Simulation summary

We ran DFT-r2SCAN on KTO (Pm-3m, #221) and found that its unit cell volume is 63.55 Å³ and its number of formula units Z is 1.
When Ge1 Si3 Zr2 (Pm, #6) is calculated with MACE-MPA-0 (machine-learned potential), the unit cell volume is 101.9 Å³ and the number of formula units Z is 1.